Calculated properties

crystal	space group	theory	cell volume per atom [Å³/atom]
AgCu<sub>2</sub>PdF<sub>8</sub>	C2/m	r2SCAN	13
NiFeTe	P-3m1	r²SCAN+rVV10	18
CaNi<sub>3</sub>Si<sub>2</sub>	P6/mmm	r2SCAN	14
PaInBi2	P4/mmm	r²SCAN+rVV10	27
Ag<sub>10</sub>Ge<sub>3</sub>S<sub>11</sub>	P-1	r2SCAN	21
TiP<sub>2</sub>Se<sub>6</sub>	R3	r²SCAN+rVV10	26
Zn<sub>5</sub>Ga<sub>16</sub>Sn<sub>3</sub>As<sub>24</sub>	P2	r2SCAN	23
BaCaZnBi2	Cmc21	PET-OMat-S (machine-learned potential)	34